the calcium yttrium scandium selenide Ca3Y3ScSe8 (R-3m, #166) was studied in r2SCAN+rVV10, where its width of hyperbolic range equals 0.07 eV and its mean interband ε2 from 800 to 2500 nm equals 1.3.
Within r²SCAN, CaNi2Sn (Pmma) is found to have a width of hyperbolic range of 0.00 eV and a mean interband ε2 from 800 to 2500 nm of 38.
ZrPd6Pt5 (Immm) was studied in r²SCAN, where its width of hyperbolic range equals 0.00 eV and its mean interband ε2 from 800 to 2500 nm equals 67.
Within r²SCAN, La2PdCu3Al4 intermetallic (P-4m2, #115) is found to have a width of hyperbolic range of 0.00 eV and a mean interband ε2 from 800 to 2500 nm of 34.
the nickel copper germanide Ni2CuGe4 (R-3m, #166) was studied in r²SCAN, where its width of hyperbolic range equals 0.00 eV and its mean interband ε2 from 800 to 2500 nm equals 37.
CaPd (Pnma) was studied in r²SCAN, where its width of hyperbolic range equals 0.00 eV and its mean interband ε2 from 800 to 2500 nm equals 38.
Ca3LaZn8 (P3m1) was studied in r²SCAN, where its width of hyperbolic range equals 0.00 eV and its mean interband ε2 from 800 to 2500 nm equals 46.
Within r²SCAN, Rh6Ir2Pt intermetallic (C2/m, #12) is found to have a width of hyperbolic range of 0.00 eV and a mean interband ε2 from 800 to 2500 nm of 72.